Calculated properties

trigonal Rh2HfAs2 (P-3m1)
functional: GGA-PBEsol
conventional cell volume: 84.62 Å³
number of formula units Z: 1
volume per atom: 16.92 Å³

tetragonal double perovskite barium yttrium tantalate
functional: SCAN+rVV10
conventional cell volume (Z = 2): 298.6 Å³

monoclinic W5S6Se4 (Cm)
functional: rVV10
conventional cell volume (30 atoms): 592.9 Å³
volume per atom: 19.76 Å³

VFe2Sn (I4/mmm)
functional: SevenNet-l3i5 (machine-learned potential)
remark: doubtful
conventional cell volume: 107.3 Å³
number of atoms in the cell: 8